Calculated properties

hexagonal Na₃P by r2SCAN → volume of the conventional unit cell (Z = 2) 183.6 Å³, volume per atom 22.94 Å³
HfPdCdAl (F-43m) by MACE-MPA-0 (machine-learned potential) → volume of the conventional unit cell (16 atoms) 287.3 Å³
Cs2CoSiO4 (Cmc21) by HSE06 → volume of the conventional unit cell (Z = 4) 605.1 Å³
SrB₂S₄ (Cccm) by BEEF-vdW → volume of the conventional unit cell (Z = 4) 561.2 Å³
Tl2TiOBr4 (P4mm) by r²SCAN+rVV10 → volume of the conventional unit cell (Z = 1) 229.0 Å³
Zr₂GeSiO₈ (C2/m) by SevenNet-l3i5 (machine-learned potential) → volume of the conventional unit cell 265.6 Å³, number of formula units Z 2
AlInZnTe₃Se (P1) by r²SCAN+rVV10 → volume of the conventional unit cell (7 atoms) 211.2 Å³
In₃AlN₄ (Pmm2) by PBE+D3(BJ) → volume of the conventional unit cell 143.2 Å³, number of formula units Z 1, volume per atom 17.91 Å³
CoTaSi (R3̄m) by r²SCAN-L → volume of the conventional unit cell (hexagonal axes, 18 atoms) 274.0 Å³
ordered Ge₀.₅Sn₀.₅O₂ (Cmmm) by SevenNet-l3i5 (machine-learned potential) → volume of the conventional unit cell (12 atoms) 133.8 Å³
ordered PbSe₀.₆Te₀.₄ (C2/m) by GFN1-xTB (tight binding) → volume of the conventional unit cell (20 atoms) 551.2 Å³
FeMnEu₃C₆ (P6₃/m) by PBE+U → volume of the conventional unit cell (22 atoms) 309.1 Å³
PdNiSi2 (Pmc21) by PET-OMat-S (machine-learned potential) → volume of the conventional unit cell 108.3 Å³, number of atoms in the cell 8
C (Fd3̄m) by LDA → volume of the conventional unit cell 44.04 Å³, number of atoms in the cell 8
ordered Cd₀.₄Zn₀.₆S (C2) by PET-MAD-S 1.6 (machine-learned potential) → volume of the conventional unit cell (20 atoms) 433.8 Å³, volume per atom 21.69 Å³
In₂Ta₃Zr₃ (I4mm) by r²SCAN+SOC → volume of the conventional unit cell 329.4 Å³, number of formula units Z 2
V₂TaZrSe₆ (R3) by r²SCAN+rVV10 → volume of the conventional unit cell (hexagonal axes, Z = 3) 631.5 Å³, volume per atom 21.05 Å³
Nb₃O₇F (Cm) by r2SCAN → volume of the conventional unit cell (Z = 2) 269.9 Å³
MoCuNi2 (I4/mmm) by HISS → volume of the conventional unit cell (Z = 2) 93.35 Å³, volume per atom 11.67 Å³
AlB₅N₃P₃ (Cm) by r2SCAN → volume of the conventional unit cell (24 atoms) 225.5 Å³
CrTmTeO₆ (P3̄1c) by r²SCAN+U → volume of the conventional unit cell 214.9 Å³, number of atoms in the cell 18, volume per atom 11.94 Å³
ZnNaCsCl₄ (I4̄) by r²SCANh → volume of the conventional unit cell 463.1 Å³, number of atoms in the cell 14
UIrB3 (P63/mmc) by r2SCAN → volume of the conventional unit cell 114.7 Å³, number of formula units Z 2
PdGe₃Te₄ (Imm2) by r²SCAN+rVV10 → volume of the conventional unit cell (Z = 2) 391.2 Å³
CoFe₁₄Mn (Cmmm) by PET-OMat-S (machine-learned potential) → volume of the conventional unit cell (32 atoms) 364.4 Å³, volume per atom 11.39 Å³
LiBaInCl6 (P312) by HSE06 → volume of the conventional unit cell 255.2 Å³, number of atoms in the cell 9
Si₅C₃ (P4̄3m) by PET-MAD-S 1.6 (machine-learned potential) → volume of the conventional unit cell 99.70 Å³, number of formula units Z 1
LiK₂PS₄ (Fddd) by r²SCAN+rVV10 → volume of the conventional unit cell (64 atoms) 1617 Å³, volume per atom 25.27 Å³
Sc3Nb2Si3 (P63/mcm) by r2SCAN → volume of the conventional unit cell (Z = 2) 286.9 Å³
InCu₂Ta₂ (I4/mmm) by r2SCAN → volume of the conventional unit cell (Z = 2) 166.7 Å³
SrZrN2 (R-3m) by PET-MAD-S 1.6 (machine-learned potential) → volume of the conventional unit cell (hexagonal axes) 174.5 Å³, number of formula units Z 3
YSbP4 (P21/m) by r2SCAN → volume of the conventional unit cell (12 atoms) 271.1 Å³